Computed values

Calculations on B20 RuGe (P213) (element: Ge) with r²SCAN, harmonic yield a single-axis r.m.s. atomic displacement √⟨u²⟩ of Ge at T = 298 K (r2SCAN meta-GGA) of 0.0678 Å.